Simulation summary

Q: What does r²SCAN give for Sr2Ag3 [Immm]?
A: The E_f is -0.26 eV/atom.

Task: estimate the r²SCAN + SOC result for Ni2Rh7 [P-31m].
Answer: Ni orbital moment for magnetization along the c axis 0.060 μB and orbital magnetic moment of nickel with spins along [1 −1 0] 0.053 μB

Q: What does r²SCAN give for MgHfPt2Bi2 [I-42d] (remark: metallic, and in good metals electrons carry most of the heat)?
A: The B/G is 2.55, the speed of longitudinal sound waves is 3.65 km/s, the speed of sound (transverse waves) is 1.85 km/s, the mean sound speed is 2.08 km/s, the θD is 218 K and the amorphous limit of the lattice thermal conductivity is 0.51 W/(m·K).

Q: What does HSE give for Ta2W3Ru2 [R-3m]?
A: The E_f is -0.09 eV/atom.